KScS2 (P-3m1) by DFT (LDA) → lowest Γ-point phonon frequency excluding acoustic modes (imaginary reported as negative) 110.7 cm⁻¹